Computed values

| crystal | space group | system | theory | adsorption energy of the undissociated H2O molecule with the r²SCAN meta-GGA [eV] |
|---|---|---|---|---|
| Ta-W-Au compound Ta2WAu | Cmme, no. 67 | (001) slab | r2SCAN meta-GGA | -0.30 |